Computed values

AgZnPO$_4$ (P2$_1$/c, no. 14), substitutional F on the O site, 4e site at (0.07, 0.12, 0.19), most favorable growth conditions for the defect
functional: r²SCAN with HSE06 band edges
formation energy at the VBM for charge state +1: -0.37 eV
formation energy at the VBM for charge state -1: 5.39 eV

c-BAs
functional: DSH
computed minimum vertical band gap: 4.205 eV
experiment: smallest direct gap 4.12 eV (298 K, ellipsometry)

SrGeSeO$_6$ (P312, no. 149)
functional: r²SCAN
lowest zone-center optical phonon frequency (negative if imaginary): 128.0 cm-1
orientationally averaged electronic relative permittivity ε$_r$,∞: 3.307
polarization-averaged long-wavelength refractive index: 1.819
optical birefringence (extraordinary minus ordinary): -0.158

CdTcO$_4$I (C2/m, no. 12)
functional: r²SCAN
distance to the convex hull: 10 meV atom⁻¹
cohesive energy: 4.17 eV/atom
density ρ: 4.15 g/cm3
ΔH$_f$ (incl. SOC): -1.313 eV/atom

Eu$_2$PdZn (Pmc2$_1$, no. 26)
functional: r²SCAN
NN Pd–Zn separation: 2.61 Å
NN Eu–Pd separation: 3.10 Å
NN Eu–Zn separation: 3.14 Å

Ni$_2$Ir (Immm, no. 71)
functional: r²SCAN
bulk modulus: 251 GPa

CrBr$_2$ (001) surface (P4$_2$/mnm, no. 136), thickness t = 3.7 Å
functional: r²SCAN
magnetic moment per atom: 1.33 μB/atom

P42/mnm IrO2(101) on Pmc21 AlInN2(110) [wurtzite (10-10)]
functional: r²SCAN+rVV10
remark: this method failed a lab check: work of separation
W$_{sep}$: 1.63 J m⁻²

SrMn$_2$B$_6$ (Immm, no. 71)
functional: r²SCAN
resistivity × MFP, worst axis: 34.2 ×10⁻¹⁶ Ω m²

P63/mmc Hf(0001) on Pm-3m SrMnO3(111)
functional: r²SCAN+rVV10
minimum distance across the interface d$_{min}$: 1.89 Å
interface dipole barrier: 1.03 eV

ordered Sn$_{0.4}$Ge$_{0.6}$S$_{0.4}$Se$_{0.6}$ (R3m, no. 160)
functional: PET-MAD-S 1.6 (machine-learned potential)
remark: doubtful: the cell is unstable against strain in DFT
polycrystalline shear modulus in the Voigt-Reuss-Hill approximation: 17.32 GPa
Young's modulus (Voigt–Reuss–Hill average): 42.69 GPa
second-order elastic constant C$_{11}$: 72.96 GPa
second-order elastic constant C$_{12}$: 20.99 GPa
second-order elastic constant C$_{13}$: 22.87 GPa
second-order elastic constant C$_{33}$: 20.19 GPa

In$_2$Te$_2$Se (Cc, no. 9), Te interstitial
functional: r²SCAN+rVV10 with HSE06 band edges
ε(+/2+) − E$_v$: 0.30 eV
E$_c$ − ε(+/2+): 1.39 eV
ε(0/+) − E$_v$: 0.73 eV
E$_c$ − ε(0/+): 0.96 eV